Simulation summary

| Compound | Symmetry | Method | Result |
|---|---|---|---|
| HfMn4In | F-43m | DFT (r2SCAN) | interband ε2 (3 eV) 14; interband ε2 (5 eV) 8.4 |
| Pt₅B₂ | C2/c | DFT (r2SCAN) | interband ε2 (0.5 eV) 95; interband ε2 (0.75 eV) 71; interband ε2 (1 eV) 46; interband ε2 (1.25 eV) 33; interband ε2 (1.5 eV) 28; interband ε2 (2 eV) 19 |
| In₅Rh₂Y | Immm | DFT (r2SCAN) | interband ε2 (0.5 eV) 43; interband ε2 (0.75 eV) 52; interband ε2 (1 eV) 42; interband ε2 (1.25 eV) 29; interband ε2 (1.5 eV) 23; interband ε2 (2 eV) 22 |
| Sn₃Zn₈Ca₃ | Immm | DFT (r2SCAN) | interband ε2 (0.5 eV) 84; interband ε2 (0.75 eV) 72; interband ε2 (1 eV) 51; interband ε2 (1.25 eV) 34; interband ε2 (1.5 eV) 30; interband ε2 (2 eV) 21 |